Calculations on a Zn substitutional on Cu (Zn_Cu) in tetragonal HfPt6Cu (P4/mmm, no. 123) (1 out of 4) with DFT-PBEsol yield an energy of substitution of -1.05 eV. With DFT-PBEsol, we obtain for a Ca substitutional on Zn (Ca_Zn) in ilmenite-type zinc tin trioxide (1 out of 8) an energy of substitution of -3.47 eV. With DFT (r2SCAN), we obtain for a Bi substitutional on Sn (Bi_Sn) in tetragonal Zn2SnSiN4 (I-4, no. 82) (1 out of 5) an energy of substitution of 2.89 eV. Calculations on a Ga substitutional on Al (Ga_Al) in trigonal Zr3Ta2AlC2 (P3m1, no. 156) (1 out of 4) with DFT-PBEsol yield an energy of substitution of -0.18 eV. Calculations on an Au substitutional on Ge (Au_Ge) in orthorhombic Ag2GeSiTe4 (Fmm2, no. 42) (1 out of 4) with MS1 (remark: doubtful: it includes the strain energy of another functional's geometry) yield an energy of substitution of -0.24 eV. With SevenNet-l3i5 (machine-learned potential), we obtain for a Sb substitutional on Ge (Sb_Ge) (site 3 of 3) in tetragonal Si6Ge5Sn (P-4m2, no. 115) (1 out of 20) an energy of substitution of 0.57 eV. Calculations on a Zr substitutional on In (Zr_In) in A15 Nb3In (1 out of 8) with PET-OMAD-S (machine-learned potential) yield an energy of substitution of 0.18 eV. Calculations on a Sn substitutional on In (Sn_In) in tetragonal AuAg2In (I-4m2, no. 119) (1 out of 8) with PET-OMAD-S (machine-learned potential) yield an energy of substitution of 0.15 eV. Calculations on Cl substituting for Te in Pb2SnSe2Te (P-3m1) (1 in 4) with rev-vdW-DF2 (remark: doubtful: it includes the strain energy of another functional's geometry) yield an energy of substitution of -0.81 eV. With DFT-PBEsol, we obtain for a H substitutional on N (H_N) in cubic Ti7GaN2 (Fm-3m, no. 225) (1 out of 8) an energy of substitution of 3.55 eV. Calculations on a Te substitutional on Br (Te_Br) in monoclinic YClBr2 (C2/m, no. 12) (1 out of 16) with rVV10 yield an energy of substitution of 2.97 eV. Calculations on a Co substitutional on Pd (Co_Pd) in cubic Pd2AgZn (Fm-3m, no. 225) (1 out of 16) with DFT-PBEsol yield an energy of substitution of 1.68 eV. Calculations on a Br substitutional on B (Br_B) in AlB2-type zirconium boride (1 out of 16) with DFT (r2SCAN) yield an energy of substitution of 8.49 eV. With r²SCAN+rVV10, we obtain for a Li substitutional on Co (Li_Co) (next to 3 B) in τ-Co23B6 (1 out of 23) (remark: doubtful: it includes the strain energy of another functional's geometry) an energy of substitution of 0.74 eV. With DFT (r2SCAN), we obtain for a Zr substitutional on Y (Zr_Y) (site 2 of 2) in hexagonal Y4ZnC2Bi (P-6m2, no. 187) (1 out of 16) an energy of substitution of -0.62 eV. Calculations on Br substituting for S in CsLiFeS2 (Cmme) (1 in 12) with DFT (r2SCAN) yield an energy of substitution of 0.59 eV.